DFT results

compound; space group; system; functional; remark; density of states within about 0.4 eV of the Fermi energy [states/eV per atom]
tetragonal N3Nb4; -; B-on-N substitution (site 2 of 2), site fraction 1/15; HSE06; -; 0.340
In4Sn4Bi3Sb; P-43m; -; HSE06; doubtful; 0.227